DFT (r2SCAN) predicts that SrAuIn (Pnma) has a volume of the unit cell of 315.6 Å³, a number of formula units Z of 4 and a volume per atom of 26.30 Å³.

DFT (LDA) gives TaCrIr₆ (P4/mmm) a volume of the unit cell (8 atoms) of 110.7 Å³.

PET-OMAD-S (machine-learned potential) gives AgSbAsI (Pmc2₁) (remark: doubtful: it relaxed to a cell whose proportions differ from the given one's by over 8%) a volume of the unit cell of 214.2 Å³ and a number of formula units Z of 2.

DFT (r2SCAN) predicts that Rb₃Ba₁₀Cu₂Nb₁₅O₅₀ (P2/m) has a volume of the unit cell (Z = 1) of 1234 Å³.